Calculated properties

- Na6OTe2 [P-3m1]: HSE06 unit cell volume (9 atoms) 209.8 Å³